{"compound": "LiLa4PdO8", "space_group": "Cmmm", "method": "DFT-r2SCAN", "electron density of states mass [m_e]": 5.2, "effective density of conduction states at 300 K [per cm³]": 3e+20, "distance to the next conduction band of its spin [eV]": 2.34, "hole mass [m_e]": 15, "hole density of states mass [m_e]": 17, "effective density of valence states at 300 K [per cm³]": 1.7e+21}
{"compound": "MgHgS2", "space_group": "I-42d", "method": "DFT-r2SCAN", "electron density of states mass [m_e]": 0.22, "effective density of conduction states at 300 K [per cm³]": 2.5e+18, "distance to the next conduction band [eV]": 1.86, "hole mass [m_e]": 1.3, "hole density of states mass [m_e]": 1.6, "effective density of valence states at 300 K [per cm³]": 5.3e+19}
{"compound": "CsInSnCl6", "space_group": "P312", "method": "r2SCAN+rVV10", "electron density of states mass [m_e]": 1.3, "effective density of conduction states at 300 K [per cm³]": 3.7e+19, "distance to the next conduction band [eV]": 0.77, "hole mass [m_e]": 23, "hole density of states mass [m_e]": 18, "effective density of valence states at 300 K [per cm³]": 2e+21}
{"compound": "K2MgMnCl6", "space_group": "R-3m", "method": "r2SCAN+U+rVV10", "electron density of states mass [m_e]": 9.4, "effective density of conduction states at 300 K [per cm³]": 7.2e+20, "distance to the next conduction band of its spin [eV]": 0.00, "hole mass [m_e]": 3.1, "hole density of states mass [m_e]": 5.0, "effective density of valence states at 300 K [per cm³]": 2.8e+20}
{"compound": "Cs2Rb3KF6", "space_group": "C2/m", "method": "DFT-r2SCAN", "electron density of states mass [m_e]": 0.47, "effective density of conduction states at 300 K [per cm³]": 8.1e+18, "distance to the next conduction band [eV]": 0.77, "hole mass [m_e]": 3.4, "hole density of states mass [m_e]": 11, "effective density of valence states at 300 K [per cm³]": 9.4e+20}
{"compound": "Mn2TiV3(PO4)6", "space_group": "P1", "method": "r2SCAN+U", "electron density of states mass [m_e]": 22, "effective density of conduction states at 300 K [per cm³]": 2.6e+21, "distance to the next conduction band of its spin [eV]": 0.01, "hole density of states mass [m_e]": 11, "effective density of valence states at 300 K [per cm³]": 9.1e+20, "distance to the next valence band of its spin [eV]": 0.11}
{"compound": "Cs2CdNp2Se6", "space_group": "C2/m", "method": "r2SCAN+rVV10", "electron density of states mass [m_e]": 13, "effective density of conduction states at 300 K [per cm³]": 1.2e+21, "distance to the next conduction band of its spin [eV]": 0.00, "hole mass [m_e]": 3.2, "hole density of states mass [m_e]": 6.0, "effective density of valence states at 300 K [per cm³]": 3.6e+20}
{"compound": "K3NaMgCl6", "space_group": "R-3c", "method": "r2SCAN+rVV10", "electron density of states mass [m_e]": 0.43, "effective density of conduction states at 300 K [per cm³]": 7e+18, "distance to the next conduction band [eV]": 1.46, "hole mass [m_e]": 8.0, "hole density of states mass [m_e]": 20, "effective density of valence states at 300 K [per cm³]": 2.2e+21}